| Compound | Symmetry | Functional | Remark | Magnetic moment per formula unit [μB] |
|---|---|---|---|---|
| CrV2MoO6 | No. 146 | PBEsol | other calculations of this phase find no net moment | 0.63 |